First-principles data

Sr9B8O7N12 [Pm, No. 6]
functional: a learned potential, on slabs that it relaxed and DFT didn't
weighted surface energy ⟨γ⟩ from the Wulff construction (slabs optimised with an ML potential, not with DFT): 0.72 J m⁻²
area fraction of the dominant facet family in the Wulff shape (MLIP-relaxed slabs, no DFT relaxation): 40 %
equilibrium morphology flatness from MLFF-optimised slabs without DFT re-optimisation: 1.38
Wulff shape elongation (MLIP-relaxed slabs, no DFT relaxation): 2.24
Wulff particle sphericity Ψ (surface slabs relaxed by a machine-learning force field, not DFT): 0.79

SrThP2S8 [P42/mbc, No. 135]
functional: r2SCAN+rVV10
compression modulus: 34 GPa